Al6Cu2CoIr [P3m1, trigonal] / PET-OMat-S (machine-learned potential) / volume 15 Å3/atom
Bi3SbS6 [C2/m, monoclinic] / r²SCAN+D4 / magnetic moment per atom 0.0 μ_B/atom
1T-ZrS2 [P-3m1], interstitial H, in the growth that favours it most / r²SCAN+rVV10 with HSE06 band edges (remark: further charges may be stable) / defect formation energy with EF halfway between the VBM and CBM 0.79 eV
SiNCl [Pca2_1, orthorhombic] / r²SCAN+rVV10 / principal EFG component Vzz at the Si site 1.61 ×10²¹ V/m² / electric field gradient asymmetry η at the silicon nucleus 0.59 / principal EFG component Vzz at the N site -4.88 ×10²¹ V/m² / electric field gradient asymmetry η at the nitrogen nucleus 0.06 / size of the N NMR quadrupolar coupling CQ 2.41 MHz / maximum nitrogen nuclear quadrupole resonance (NQR) frequency 1.84 MHz
Pd5La2Ge2 [P4/mmm, tetragonal] / r2SCAN / ε1 at 633 nm -2.3 / absorptive part ε2 of the complex permittivity for 633 nm light 20
Cu2Co2Nb3 [I4/mmm, tetragonal], under 3 GPa pressure / PBEsol (remark: doubtful: two programs disagree under PBEsol) / mean density of states in a window of roughly ±0.2 eV centred on EF 0.816 states/eV per atom / largest local magnetic moment (spin contribution) 0.605 Bohr magnetons
Sc2InPuO8 [Cmmm] / r²SCAN+U / convex hull distance ΔE_hull 123 meV/atom / crystal density 6.26 g/cm3
Ca8Bi5P [I-4] / r²SCAN+rVV10 / formation energy per atom -1.1 eV atom⁻¹
Sc4Se5S [C2/m, monoclinic], hole transport / r²SCAN + spin-orbit coupling (remark: The undoped crystal's own electrons and holes change the coefficient by 10 μV/K or more up to 10²⁰ per cm³ at 300 K, up to 10²⁰ at 600 K and up to 10²¹ at 900 K, and the second set's often at heavier doping and lower temperature too. Those values, of which some even have their sign reversed, hang on the overlap, and on giving electrons and holes the same relaxation time. r2SCAN can close a real gap. HSE06 gives these bands a gap of 0.40 eV) / S (900 K, doping 1e+18 cm⁻³) -26 uV/K / S (900 K, doping 1e+19 cm⁻³) -23 uV/K / S (900 K, doping 1e+20 cm⁻³) 11 uV/K / S (900 K, doping 1e+21 cm⁻³) 89 uV/K
ZrLuF6 [Fm-3m, cubic] / PBEsol / volume 19 Å3/atom
Co3Mn3Ge2Si(11-21) surface [P-62m, hexagonal] / r2SCAN / surface energy γ 1.5 J/m²
Ga2Nd [P6/mmm, hexagonal] / r2SCAN / reflectance dip wavelength 650 nm / dip reflectivity R_dip 36 %
Pd4Te3SeBr8 [Cm, monoclinic], lattice parameters set to Pd4Te3SeI8 values / SOGGA11-X / calculated minimum direct band gap 2.827 eV
SrAg2Se2 [I4/mmm] / r²SCAN shifted to the HSE06 gap / calculated energy difference ΔE (absorption onset minus band gap) 0.24 eV / lowest photon energy with direct absorption coefficient α_dir ≥ 10 μm⁻¹ 2.37 eV / absorption coefficient at 589 nm from direct transitions 7.0 per μm / ideal solar cell efficiency for a 0.5 μm thick absorber with direct absorption only 25.3 %
CsAgHg2Cl6 [C2/c] / r²SCAN+rVV10 / number of 5p electrons per cesium atom in filled states 6.0 / normalized first moment of the occupied Cs 5p projected density of states about the VBM -6.73 eV / number of 4d electrons per silver atom in filled states 9.9 / normalized first moment of the occupied Ag 4d projected density of states about the VBM -1.71 eV / number of 5d electrons per mercury atom in filled states 9.9 / normalized first moment of the occupied Hg 5d projected density of states about the VBM -5.85 eV
WK3OS3Cl [Pca2_1, orthorhombic] / r²SCAN + spin-orbit coupling / spin splitting of the valence band 0.00 meV / CB spin splitting 0.00 meV
SnCdCa [P6_3/mmc, hexagonal] / SevenNet-0 (machine-learned potential) (remark: without LO-TO splitting) / maximum zone-center phonon frequency (no LO-TO splitting) 136 cm-1
CdZnAu2Mg4Ba2 [P4mm, tetragonal], periodic 1/1 multilayer / r2SCAN / crystal density 5.937 g/cm3 / mean nearest-neighbor separation 2.953 Å / unit-cell parameter a 4.587 Å / c 12.55 Å / average bond length from Zn to its 5 closest atoms 2.850 Å / average bond length from Cd to its 5 closest atoms 2.969 Å
C11H12N4 [P-1] / r²SCAN+rVV10 / formation energy per atom 0.0 eV atom⁻¹
Al3GaO6 [P-1, triclinic], N substituting for O, lattice site 2i, frac. coords [0.26, 0.51, 0.0] / HSE06 / emission bandwidth at 300 K for hole capture by a center of charge -1 0.77 eV
Sn4TeSe2S [P2/m, monoclinic] / r²SCAN + spin-orbit coupling (remark: The undoped crystal's own electrons and holes change the coefficient by 10 μV/K or more up to 10¹⁹ per cm³ at 300 K, up to 10²⁰ at 600 K and up to 10²⁰ at 900 K, and the second set's often at heavier doping and lower temperature too. Those values, of which some even have their sign reversed, hang on the overlap, and on giving electrons and holes the same relaxation time. r2SCAN can close a real gap. HSE06 gives these bands no gap) / ni(300 K) 2.4e+19 cm⁻³ / ni(600 K) 3.9e+19 cm⁻³ / ni(900 K) 6.8e+19 cm⁻³
CeLa3K4S8 [R-3m, rhombohedral] / r²SCAN+rVV10 / average volume of potassium atoms by Bader partitioning 21.4 Å^3 / average volume of lanthanum atoms by Bader partitioning 21.4 Å^3 / average volume of cerium atoms by Bader partitioning 20.8 Å^3 / average volume of sulfur atoms by Bader partitioning 35.7 Å^3
Al3Pt12Mn [P4/mmm, tetragonal] / r2SCAN / magnetic moment per atom 0.0 μ_B/atom
Ni5PtSe8 [I-4m2, tetragonal] / LDA / mean density of states in a window of roughly ±0.4 eV centred on EF 0.608 states/eV per atom